Q: What does r2SCAN give for Fe2CoPdPt4 (space group P4mm)?
A: The cell volume V (Z = 1) is 112.5 Å³.

Task: estimate the rev-vdW-DF2 result for Hf4ZrS9Te (space group P3m1).
Answer: cell volume V 343.8 Å³ and number of formula units Z 1

Task: estimate the MACE-MPA-0 (machine-learned potential) result for ordered W0.75Mo0.25Si2 (space group P2/m).
Answer: cell volume V (12 atoms) 162.3 Å³ and volume per atom 13.52 Å³

Task: estimate the SevenNet-l3i5+D3(BJ) (machine-learned potential) result for Bi3SbSeTe5 (space group Cm).
Answer: cell volume V 645.0 Å³, number of formula units Z 2 and volume per atom 32.25 Å³

Q: What does r2SCAN give for PtVS2 (space group R-3m)?
A: The cell volume V (hexagonal axes, 12 atoms) is 188.3 Å³.

Task: estimate the PBEsol result for Rb3BiS4 (space group I-43m).
Answer: cell volume V (Z = 2) 509.4 Å³ and volume per atom 31.84 Å³

Task: estimate the PBE result for KMnZrF7 (space group Cmcm).
Answer: cell volume V (Z = 4) 616.4 Å³

Task: estimate the r2SCAN result for Li4ZnF6 (space group C2).
Answer: cell volume V (22 atoms) 203.5 Å³